Simulation summary

La$_{2}$CoCuGa (space group P2$_{1}$/m) | DFT-r2SCAN | mean atoms-in-molecules (AIM) charge on La: 1.20 e | mean atoms-in-molecules (AIM) charge on Co: -0.86 e | mean atoms-in-molecules (AIM) charge on Cu: -0.98 e | mean atoms-in-molecules (AIM) charge on Ga: -0.55 e
CuNiTe (space group F$\bar{4}$3m) | DFT-r2SCAN | mean atoms-in-molecules (AIM) charge on Cu: 0.22 e | mean atoms-in-molecules (AIM) charge on Ni: -0.10 e | mean atoms-in-molecules (AIM) charge on Te: -0.12 e
Nb$_{6}$FeGa$_{2}$ (space group P$\bar{6}$2m) | DFT-r2SCAN | mean atoms-in-molecules (AIM) charge on Nb: 0.61 e | mean atoms-in-molecules (AIM) charge on Fe: -1.36 e | mean atoms-in-molecules (AIM) charge on Ga: -1.14 e
ZrTaC (space group P3m1) | DFT-r2SCAN | mean atoms-in-molecules (AIM) charge on Zr: 1.42 e | mean atoms-in-molecules (AIM) charge on Ta: 0.63 e | mean atoms-in-molecules (AIM) charge on C: -2.05 e
K$_{6}$Tl$_{2}$Sb$_{3}$ (space group C2/c) | r²SCAN+rVV10 | mean atoms-in-molecules (AIM) charge on K: 0.73 e | mean atoms-in-molecules (AIM) charge on Tl: -0.10 e | mean atoms-in-molecules (AIM) charge on Sb: -1.39 e
Pb$_{4}$SeBr$_{6}$ (space group Imm2) | r²SCAN+rVV10 | mean atoms-in-molecules (AIM) charge on Pb: 1.16 e | mean atoms-in-molecules (AIM) charge on Se: -0.88 e | mean atoms-in-molecules (AIM) charge on Br: -0.63 e
Ba2SrCo2O6 (space group R-3m) | r²SCAN+U | mean atoms-in-molecules (AIM) charge on Ba: 1.60 e | mean atoms-in-molecules (AIM) charge on Sr: 1.62 e | mean atoms-in-molecules (AIM) charge on Co: 1.39 e | mean atoms-in-molecules (AIM) charge on O: -1.27 e
SrY3Ru (space group Pmma) | DFT-r2SCAN | mean atoms-in-molecules (AIM) charge on Sr: 0.96 e | mean atoms-in-molecules (AIM) charge on Y: 0.59 e | mean atoms-in-molecules (AIM) charge on Ru: -2.74 e
Sc3Pt2Zn (space group P-3m1) | DFT-r2SCAN | mean atoms-in-molecules (AIM) charge on Sc: 1.62 e | mean atoms-in-molecules (AIM) charge on Pt: -2.07 e | mean atoms-in-molecules (AIM) charge on Zn: -0.74 e
Zr$_{4}$AgAu$_{3}$ (space group P4mm) | DFT-r2SCAN | mean atoms-in-molecules (AIM) charge on Zr: 0.99 e | mean atoms-in-molecules (AIM) charge on Ag: -0.62 e | mean atoms-in-molecules (AIM) charge on Au: -1.12 e
YAl$_{2}$B$_{28}$ (space group P1) | DFT-r2SCAN | mean atoms-in-molecules (AIM) charge on Y: 1.90 e | mean atoms-in-molecules (AIM) charge on Al: 2.20 e | mean atoms-in-molecules (AIM) charge on B: -0.22 e
Ni$_{6}$SnGe (space group P4/mmm) | DFT-r2SCAN | mean atoms-in-molecules (AIM) charge on Ni: -0.13 e | mean atoms-in-molecules (AIM) charge on Sn: 0.59 e | mean atoms-in-molecules (AIM) charge on Ge: 0.21 e